Calculated properties

Si₃MoRu₂ (space group P4/mmm, tetragonal) was studied in MS0, where its cell volume equals 76.64 Å³ and its number of atoms in the cell equals 6. InGeS₃ (space group C2/m, monoclinic) was studied in MACE-MPA-0+D3(BJ) (machine-learned potential), where its cell volume equals 460.7 Å³ and its number of formula units Z equals 4. ZrCuSn (space group P-6m2, hexagonal) was studied in r2SCAN, where its cell volume (Z = 2) equals 112.9 Å³ and its volume per atom equals 18.82 Å³. Within PBEsol+D3(BJ), MgZnO₂ (space group P3m1, trigonal) is found to have a cell volume of 46.47 Å³, a number of formula units Z of 1 and a volume per atom of 11.62 Å³. Within PBEsol, TlInCuCl₂Br₂ (space group Cmmm, orthorhombic) is found to have a cell volume (Z = 4) of 708.1 Å³. HfVNbN₃ (space group I4mm, tetragonal) was studied in PET-MAD-S 1.6 (machine-learned potential), where its cell volume equals 127.3 Å³ and its number of atoms in the cell equals 12. Within r2SCAN, β-strontium disilicide is found to have a cell volume of 273.2 Å³ and a number of atoms in the cell of 12. CaIrP (space group P-6m2, hexagonal) was studied in WC, where its cell volume equals 58.29 Å³, its number of atoms in the cell equals 3 and its volume per atom equals 19.43 Å³. Ca₂Ag₂SeTeF₂ (space group P4mm, tetragonal) was studied in PBEsol, where its cell volume equals 151.1 Å³, its number of formula units Z equals 1 and its volume per atom equals 18.89 Å³. RbCrW₂O₈ (space group P-3m1, trigonal) was studied in r²SCAN+U, where its cell volume (12 atoms) equals 208.2 Å³. BaTiTe₃ (space group P6₃/mmc, hexagonal) was studied in PBE, where its cell volume equals 323.9 Å³ and its number of atoms in the cell equals 10. In₃BAl₂N₆ (space group Cm, monoclinic) was studied in PBE, where its cell volume equals 295.8 Å³ and its number of atoms in the cell equals 24. Within r²SCAN+rVV10, NF3 (space group Pa-3) is found to have a cell volume (32 atoms) of 437.8 Å³. Within LDA, B2 IrAl (space group Pm-3m, cubic) is found to have a cell volume (Z = 1) of 26.21 Å³. YbPtSb (space group F-43m, cubic) was studied in PBEsol, where its cell volume equals 277.4 Å³, its number of atoms in the cell equals 12 and its volume per atom equals 23.11 Å³. Within PBE, KMoO₃ (space group Pm-3m, cubic) is found to have a cell volume (5 atoms) of 61.55 Å³.